Calculated properties

| compound | symmetry | method | result | experiment |
|---|---|---|---|---|
| orthorhombic KMn<sub>2</sub>F<sub>6</sub> | Ima2, orthorhombic | r2SCAN+U | volumetric mass density 2.96 g/cm^3 | - |
| rhombohedral Zr<sub>2</sub>HgS | R-3m, rhombohedral | DFT (r2SCAN) | volumetric mass density 8.50 g/cm^3; energy relative to competing phases 69 meV atom⁻¹; cohesive energy 4.68 eV atom⁻¹; density of states at the Fermi energy 0.49 per eV per atom | - |
| Li3GaP2 | Ibam | DFT-PBE | volumetric mass density 2.51 g/cm^3; energy relative to competing phases -18 meV atom⁻¹; cohesive energy 3.04 eV atom⁻¹ | Li3GaP2 (fluorite type): density 2.48 g/cm³ |
| orthorhombic KMgInSb<sub>2</sub> | Pmc2<sub>1</sub>, orthorhombic | r2SCAN+rVV10 | volumetric mass density 4.30 g/cm^3; energy relative to competing phases 28 meV atom⁻¹; cohesive energy 2.69 eV atom⁻¹ | - |
| rhombohedral Cs<sub>2</sub>In<sub>3</sub>Br<sub>9</sub> | R3m, rhombohedral | r2SCAN+rVV10 | volumetric mass density 4.65 g/cm^3; cohesive energy 2.94 eV atom⁻¹ | - |
| orthorhombic Tl<sub>2</sub>SnI<sub>4</sub> | Pbam, orthorhombic | r2SCAN+rVV10 | volumetric mass density 5.91 g/cm^3; energy relative to competing phases 20 meV atom⁻¹; cohesive energy 2.63 eV atom⁻¹ | - |
| Li2PbZrF8 | I-4 | DFT (r2SCAN) | volumetric mass density 5.14 g/cm^3; energy relative to competing phases 12 meV atom⁻¹; cohesive energy 4.94 eV atom⁻¹ | - |
| tetragonal BaTe<sub>3</sub> | P-42<sub>1</sub>m, tetragonal | r2SCAN+rVV10 | volumetric mass density 6.14 g/cm^3; energy relative to competing phases -9 meV atom⁻¹; cohesive energy 3.49 eV atom⁻¹ | - |